First-principles data

half-Heusler LiZnAs by PET-OMat-S (machine-learned potential) -> unit-cell volume 212.1 Å³, number of formula units Z 4
Cs<sub>4</sub>MgP<sub>2</sub> (R-3m, #166) by DFT (PBEsol) -> unit-cell volume (hexagonal axes) 924.0 Å³, number of formula units Z 3
KVNiAs2 (I-4m2) by DFT (r2SCAN) -> unit-cell volume 209.8 Å³, number of atoms in the cell 10
CdAg<sub>2</sub>ZrS<sub>4</sub> (I-4, #82) by DFT (PBEsol) -> unit-cell volume (16 atoms) 378.8 Å³, volume per atom 23.68 Å³
MnFeCrO<sub>4</sub> (Imma, #74) by r²SCAN+U -> unit-cell volume 306.6 Å³, number of atoms in the cell 28
Rh<sub>2</sub>Sb (Fm-3m, #225) by DFT (r2SCAN) -> unit-cell volume 215.4 Å³, number of formula units Z 4
In<sub>2</sub>GaNAs<sub>2</sub> (P3m1, #156) by PET-MAD-S 1.6 (machine-learned potential) -> unit-cell volume 265.3 Å³, number of atoms in the cell 12
CdI2-type RhTe<sub>2</sub> by optB86b-vdW -> unit-cell volume (3 atoms) 72.42 Å³